With r²SCAN, we obtain for Mn<sub>4</sub>AlB<sub>4</sub> (Immm) a site magnetic moment (max.) of 2.40 Bohr magnetons, a μ_0M_s of 0.00 T, a spin polarization ratio at the Fermi energy (absolute value) of 0.0 % and a lowest energy among non-FM spin configurations, referenced to FM of -12.3 meV per magnetic atom.
With GLLB-SC, we obtain for double perovskite Ba2CdWO6 a calculated minimum vertical band gap of 5.365 eV.